Calculations on a neutral missing bismuth atom in SrBiS2F in P4/nmm, no. 129 (under bismuth-rich conditions) with r²SCAN+rVV10 yield a formation energy without structural relaxation of 5.21 eV. Calculations on Ba2Y2O4IBr in P4mm, no. 99 with r²SCAN yield an average electron effective mass of 0.63 mₑ.